{"formula": "Ca-Ni-Al compound CaNi2Al3", "sg": "P6/mmm", "xc": "PBE", "cell volume [Å³]": 98.82, "number of formula units Z": 1}